Computed values

## calcium platinum phosphide CaPtP (space group Pmc21, #26)
PET-OMat-S (machine-learned potential) results
conventional cell volume (Z = 4): 240.7 Å³

## barium neptunium oxide Ba3Np2O7 (space group I4/mmm, #139)
r2SCAN meta-GGA results
conventional cell volume (24 atoms): 439.2 Å³

## GaAlSb2 (space group P3m1)
PBEsol+D3 results
cell volume V: 115.6 Å³
number of formula units Z: 1

## intermetallic TiMo (space group P21/m, #11)
DFT (PBE) results
volume of the conventional unit cell (Z = 2): 64.22 Å³

## calcium vanadium oxide Ca4VO5 (space group R-3m, #166)
r2SCAN+U results
unit-cell volume (hexagonal axes, Z = 6): 772.2 Å³

## intermetallic Ti2CrRh (space group P4/mmm, #123)
r2SCAN meta-GGA results
cell volume (Z = 1): 56.41 Å³

## intermetallic V7Ni (space group I4/mmm, #139)
MACE-MPA-0 (machine-learned potential) results
unit cell volume: 208.6 Å³
number of formula units Z: 2

## α-cadmium sulfate
r2SCAN+rVV10 results
unit cell volume (12 atoms): 143.8 Å³
volume per atom: 11.98 Å³